Simulation summary

formula, symmetry, method, remark, result
SbTlSe2, R-3m, PET-OMat-S (machine-learned potential), -, volume of the unit cell (hexagonal axes) 352.2 Å³; number of formula units Z 3; volume per atom 29.35 Å³
SrMgGa4, P6/mmm, r2SCAN+SOC, -, cell volume V 128.0 Å³; number of formula units Z 1; volume per atom 21.33 Å³
AgNaIn2Se4, I-42m, OFR2, -, unit cell volume 454.5 Å³; number of atoms in the cell 16
Co4MgIn3, P4/mmm, PET-OMat-S (machine-learned potential), -, cell volume 119.2 Å³; number of atoms in the cell 8; volume per atom 14.90 Å³
half-Heusler lithium zinc arsenide, F-43m, AM05, -, unit cell volume (12 atoms) 208.5 Å³
cadmium dichloride, R-3m, r2SCAN+D3(BJ), -, unit cell volume (hexagonal axes) 222.1 Å³; number of atoms in the cell 9
molybdenum mononitride, P63/mmc, LDA, -, unit cell volume 77.53 Å³; number of formula units Z 4; volume per atom 9.691 Å³
GaB5N6, P-62m, PET-OMAD-S+D3(BJ) (machine-learned potential), -, volume of the unit cell (Z = 1) 112.3 Å³
CaMnSb2, Pnma, r2SCAN+rVV10, -, volume of the unit cell (Z = 4) 410.1 Å³
niobium monophosphide, P63/mmc, PET-OMAD-S (machine-learned potential), doubtful: it relaxed to a cell whose proportions differ from the given one's by over 8%, conventional cell volume (4 atoms) 63.19 Å³
Ti5SnS4, P-6m2, PBE, -, unit cell volume (10 atoms) 160.7 Å³
Sc2FePd, P4/mmm, PET-OMat-S (machine-learned potential), -, unit cell volume 66.32 Å³; number of formula units Z 1
HfGeS, P4/nmm, rev-vdW-DF2, -, unit-cell volume (Z = 2) 105.2 Å³
CaCuSb, P63/mmc, PET-MAD-S 1.6 (machine-learned potential), -, volume of the conventional unit cell 140.5 Å³; number of formula units Z 2
MoAu2, P6/mmm, EAM (force field), -, volume of the conventional unit cell 52.37 Å³; number of atoms in the cell 3
PbThF6, P-6m2, r2SCAN+rVV10, -, unit cell volume (8 atoms) 111.9 Å³
Eu3S4, I-43d, r2SCAN+D3, -, volume of the conventional unit cell (28 atoms) 618.8 Å³; volume per atom 22.10 Å³
ordered AgIn0.5Ga0.5Te2, I-4, r2SCAN, -, unit cell volume (16 atoms) 518.0 Å³
Au2Ag3Zn6, C2/m, SevenNet-l3i5 (machine-learned potential), -, conventional cell volume 380.0 Å³; number of formula units Z 2
rock-salt magnesium monosulfide, -, r2SCAN, -, conventional cell volume (Z = 4) 140.9 Å³
Ba2IrCuGa4, Amm2, PBEsol, -, unit-cell volume (Z = 2) 360.5 Å³
Cu2InGaTe4, I-4, r2SCAN+rVV10, -, cell volume 453.4 Å³; number of formula units Z 2
CoFe2ScIn2AlO10, R3m, r2SCAN+U, -, unit cell volume (hexagonal axes) 582.9 Å³; number of formula units Z 3
PdGa2O3, P2/m, r2SCAN, -, unit cell volume 820.1 Å³; number of atoms in the cell 72; volume per atom 11.39 Å³
ferroelectric potassium arsenate monobasic, -, r2SCAN+rVV10, -, unit cell volume 809.0 Å³; number of atoms in the cell 64; volume per atom 12.64 Å³
MgBiO3, R-3, LDA, -, cell volume V (hexagonal axes) 403.8 Å³; number of atoms in the cell 30; volume per atom 13.46 Å³
Fe3PtNi4, P-1, r2SCAN, -, conventional cell volume (Z = 1) 93.73 Å³
IrPdGe, P4/nmm, PBEsol, -, conventional cell volume (6 atoms) 92.38 Å³
V2TaNbO8, Imm2, PBEsol, -, cell volume V 259.7 Å³; number of formula units Z 2; volume per atom 10.82 Å³
SiGe, P3m1, SCAN, -, unit cell volume 127.8 Å³; number of formula units Z 3
Rb3CeBi2Te6, C2/m, r2SCAN+rVV10, -, conventional cell volume 931.7 Å³; number of atoms in the cell 24; volume per atom 38.82 Å³
LaNiGa, P63/mmc, PBEsol, -, unit cell volume 122.5 Å³; number of atoms in the cell 6